DFT results

## ScFe5 (space group P6/mmm)
SevenNet-l3i5 (machine-learned potential) results
cell volume V: 79.76 Å³
number of atoms in the cell: 6

## AgInTiS3 (space group Cmcm)
PBEsol results
cell volume V (Z = 4): 499.8 Å³
volume per atom: 20.82 Å³